Compound & Symmetry & Theory & Result \\
\hline
pentatungsten trisilicide/silicon (111) Schottky contact, with Ag segregation & - & r2SCAN meta-GGA & areal energy density of the interface 1.45 J/m^2 \\
AgYOS & R-3m, rhombohedral & r2SCAN shifted to the HSE06 gap & calculated excess of the optical onset over the energy gap 0.26 eV; photon energy hν at the 10 per micron onset of direct absorption 3.65 eV; absorption coefficient at 589 nm from direct transitions 0.016 per μm; ideal solar conversion efficiency of a 0.5 micron thick PV cell without phonon-assisted absorption 13.4 % \\